## monoclinic C4H7I2NS2 [Cc]
r2SCAN+rVV10 results
modulus of elasticity in shear: 4.9 GPa
modulus of elasticity: 13.0 GPa
Poisson's ratio ν: 0.32
volumetric mass density: 2.73 g/cc
bulk modulus B: 11.6 GPa
A^U: 2.1

## Mg8Sn3Si [Pm-3m]
DFT (r2SCAN) results
NN Mg–Si separation: 2.82 Å
NN Mg–Sn separation: 2.90 Å